DFT results

Formula & Space group & Functional & Remark & Result \\
\hline
AgCuMnO3 & Pnna & PBE+U & another spin order may be lower & magnetic moment 3.0 μB per formula unit \\
Si2AsH4 & R-3 & r2SCAN meta-GGA & - & total magnetic moment per formula unit 0.00 μB \\
Cr2CuAgSbS6 & C2 & PBEsol+SOC & another spin order may be lower & total magnetic moment per formula unit 5.00 μB \\
Ti4MoB2HTe & P4/mbm & r2SCAN meta-GGA & - & net moment per formula unit 0.00 μB \\
Y5Sn3 & P63/mcm & MS2 & - & net moment 0.00 μB/formula unit \\
VCl3 & R-3 & RPBE & it relaxed far from the starting structure & total magnetic moment 2.0 μB/formula unit \\
VMnIrAl & F-43m & r2SCAN meta-GGA & - & total spin moment per formula unit 0.00 μB \\
Fr2NaGdI6 & Fm-3m & r2SCAN+rVV10 & - & magnetic moment 7.0 μB per formula unit \\
BiIn3Te4 & Pm-3m & r2SCAN+rVV10 & - & net moment per formula unit 0.00 μB \\
layered perovskite distrontium ruthenate & I4/mmm & r2SCAN+D4 & - & net magnetic moment 2.00 μB per formula unit \\
CdMn3Te4 & P-3m1 & GGA-PBEsol & not the ground state & total spin moment 11.47 μB per formula unit \\
Ti3In2Sn & P4/mmm & r2SCAN meta-GGA & - & total magnetic moment 0.00 μB/formula unit \\
In4Sb3Te & P3m1 & r2SCAN+rVV10 & - & total spin moment 0.00 μB per formula unit \\
CsRb4Br5 & I4/mmm & r2SCAN+rVV10 & - & total spin moment 0.00 μB per formula unit \\
tugarinovite (molybdenum dioxide) & - & GGA-PBEsol & - & net magnetic moment 0.00 μB per formula unit \\
Sr7Zr(BO3)6 & R-3 & r2SCAN meta-GGA & - & total magnetic moment per formula unit 0.00 μ_B \\